When cubic BePt₆Ir₂Si₃ (F4̄3m) is calculated with DFT (r2SCAN), the hardening of the highest Raman-active phonon for 1% linear compression is 27.8 cm^-1.